DFT results

| crystal | symmetry | method | result |
|---|---|---|---|
| YCu5As | P4/mmm | GGA-PBEsol | cell volume V (7 atoms) 109.1 Å³ |
| SnSb2Se3S | Pnma, No. 62 | r2SCAN+rVV10 | cell volume V 761.6 Å³; number of formula units Z 4 |
| LuOsGe | P-62m, No. 189 | r2SCAN meta-GGA | cell volume V (9 atoms) 155.2 Å³ |
| ZrTi2SiO8 | Cmmm, No. 65 | GGA-PBEsol | cell volume V 245.7 Å³; number of formula units Z 2; volume per atom 10.24 Å³ |
| Sn2RuTe2 | P21 | r2SCAN+rVV10 | cell volume V 262.7 Å³; number of atoms in the cell 10 |
| NaNbS3 | Amm2, No. 38 | GGA-PBEsol | cell volume V 220.6 Å³; number of atoms in the cell 10; volume per atom 22.06 Å³ |
| ScAu2 | I4/mmm, No. 139 | GGA-PBEsol | cell volume V (Z = 2) 107.0 Å³; volume per atom 17.83 Å³ |
| Ni5Cu4 | I4/mmm, No. 139 | EAM (force field) | cell volume V (Z = 2) 203.2 Å³ |
| Ge2PtS6 | C2/m, No. 12 | rVV10 | cell volume V 363.0 Å³; number of formula units Z 2; volume per atom 20.16 Å³ |
| In2AlAs3 | P63mc | PET-MAD-S 1.6+D3(BJ) (machine-learned potential) | cell volume V 313.5 Å³; number of atoms in the cell 12; volume per atom 26.12 Å³ |
| SrZrF6 | Fm-3m, No. 225 | PBE0 | cell volume V (32 atoms) 697.0 Å³ |
| Cu2ZnSnS2Se2 | C2, No. 5 | r2SCAN meta-GGA | cell volume V (16 atoms) 342.2 Å³ |
| KLaSSe | R3m | r2SCAN meta-GGA | cell volume V (hexagonal axes, 12 atoms) 369.2 Å³ |
| TiGaN2 | P4/mmm, No. 123 | DFT-LDA | cell volume V (4 atoms) 37.70 Å³ |
| Ca6Cu2AuBi3 | Immm, No. 71 | r2SCAN meta-GGA | cell volume V 641.9 Å³; number of atoms in the cell 24; volume per atom 26.75 Å³ |
| CsHfF5 | P4/mmm, No. 123 | PBE0 | cell volume V 156.5 Å³; number of atoms in the cell 7 |
| Rb3TlMn2Br8 | P-3m1, No. 164 | r2SCAN+U+rVV10 | cell volume V 530.5 Å³; number of formula units Z 1 |
| Hg6S5Te | P3m1, No. 156 | Stillinger-Weber (force field) | cell volume V 315.7 Å³; number of atoms in the cell 12 |
| La3AlC | Pm-3m, No. 221 | mBEEF | cell volume V 140.0 Å³; number of formula units Z 1 |
| Ni | Fm-3m | SCAN | cell volume V (4 atoms) 41.39 Å³ |
| Zr2TiSiO8 | Cmmm, No. 65 | r2SCAN meta-GGA | cell volume V (24 atoms) 262.1 Å³ |
| Mg2Zn4Se5S | P1, No. 1 | r2SCAN meta-GGA | cell volume V (12 atoms) 279.7 Å³ |
| LaInTeSe | R3m | GGA-PBEsol | cell volume V (hexagonal axes) 392.6 Å³; number of formula units Z 3 |
| Hf3ZrCN3 | Pmmm | HSE06 hybrid DFT | cell volume V (Z = 1) 94.94 Å³ |
| In2GaAlAs3N | Pm | GGA-PBE | cell volume V (Z = 1) 181.2 Å³; volume per atom 22.65 Å³ |
| zinc-blende AlP | F-43m, No. 216 | PBE+SOC | cell volume V (8 atoms) 166.9 Å³ |
| Cd2Zn4SeTe5 | P3m1 | r2SCAN meta-GGA | cell volume V (Z = 1) 356.3 Å³ |
| La3AgAu3Sn4 | Cm | GGA-PBEsol | cell volume V 533.1 Å³; number of atoms in the cell 22; volume per atom 24.23 Å³ |
| TaNbN2 | P-6, No. 174 | PET-OMAD-S (machine-learned potential) | cell volume V 135.5 Å³; number of formula units Z 3; volume per atom 11.29 Å³ |
| Zr2VFe3 | P63/mmc | GGA-PBEsol | cell volume V 168.8 Å³; number of formula units Z 2 |
| AgScS2 | I4_1/amd, No. 141 | r2SCAN meta-GGA | cell volume V 315.2 Å³; number of atoms in the cell 16 |
| SnTaS3Se | P3m1 | DFT-LDA | cell volume V 123.5 Å³; number of formula units Z 1 |